Computed values

Ba$_4$B$_2$O$_6$BrCl in P3m1, No. 156; MACE-MPA-0+D3(BJ) (machine-learned potential); unit cell volume (14 atoms) 288.5 Å³; volume per atom 20.61 Å³
PbLuAuSe$_3$ in Cmcm, No. 63; rev-vdW-DF2; unit cell volume 641.8 Å³; number of formula units Z 4
B2 RuTi in Pm-3m; DFT (LDA); volume of the conventional unit cell 27.63 Å³; number of atoms in the cell 2
GaAl$_3$N$_3$As in Cm, No. 8; PET-MAD-S 1.6 (machine-learned potential); cell volume V 211.7 Å³; number of atoms in the cell 16; volume per atom 13.23 Å³
ScZnIn$_2$ in P4/mmm, No. 123; DFT-r2SCAN; cell volume V 81.04 Å³; number of atoms in the cell 4
LiCaP in Pnma; HSE06+D3; volume of the conventional unit cell 211.0 Å³; number of atoms in the cell 12
HfZrRh$_2$ in Fm$\bar{3}$m, No. 225; DFT-r2SCAN; unit cell volume (16 atoms) 279.0 Å³
ZnHgSe2 in Cm; Stillinger-Weber (force field); unit-cell volume 405.0 Å³; number of formula units Z 4
CsHgAs in Cmcm, No. 63; DFT-PBE; unit cell volume (Z = 4) 503.2 Å³
ZrPtNi4 in F-43m; HSE03; unit cell volume 303.7 Å³; number of formula units Z 4; volume per atom 12.65 Å³
Al6MoWCo4 in I4/mmm; DFT-PBEsol; unit cell volume (24 atoms) 300.6 Å³
LaFeCN in P4/nmm; DFT-PBEsol; cell volume 95.09 Å³; number of atoms in the cell 8
LiNbO3-type MgTiO$_3$ in R3c, No. 161; rigid-ion Morse (force field); conventional cell volume (hexagonal axes) 308.6 Å³; number of formula units Z 6; volume per atom 10.29 Å³
Mn2Rh3Ge in P-3m1; DFT-r2SCAN; volume of the conventional unit cell 82.74 Å³; number of formula units Z 1
Mo$_4$S$_4$Se$_3$Te in Pm, No. 6; GFN1-xTB (tight binding) (remark: doubtful: it relaxed to a cell whose proportions differ from the given one's by over 8%); volume of the unit cell 227.5 Å³; number of formula units Z 1; volume per atom 18.96 Å³
Au$_5$Sn in R32, No. 155; DFT-PBE; volume of the conventional unit cell (hexagonal axes) 343.7 Å³; number of atoms in the cell 18; volume per atom 19.09 Å³
MnSi$_2$O$_5$ in C2/c, No. 15; DFT-HSE06; cell volume V 312.3 Å³; number of formula units Z 4
YPd$_2$Sn in Fm$\bar{3}$m, No. 225; DFT-r2SCAN; conventional cell volume 307.7 Å³; number of atoms in the cell 16
YNi2Ga in R-3m; TPSS; cell volume (hexagonal axes, 12 atoms) 196.0 Å³; volume per atom 16.33 Å³
CaAsH in R3m, No. 160; DFT-PBEsol; unit-cell volume (hexagonal axes) 164.9 Å³; number of formula units Z 3
NiRhBe$_2$ in Fm$\bar{3}$m, No. 225; DFT-r2SCAN; volume of the unit cell (Z = 4) 153.9 Å³
Sn$_3$Si$_5$ in P$\bar{4}$3m, No. 215; MACE-MPA-0 (machine-learned potential); unit cell volume (8 atoms) 205.6 Å³; volume per atom 25.70 Å³
Li$_4$Hf$_3$S$_8$ in R$\bar{3}$m, No. 166; DFT-r2SCAN; unit cell volume (hexagonal axes) 903.6 Å³; number of atoms in the cell 45
Cu$_2$InBSe$_4$ in I$\bar{4}$, No. 82; PET-MAD-S 1.6 (machine-learned potential); unit-cell volume 329.2 Å³; number of atoms in the cell 16; volume per atom 20.58 Å³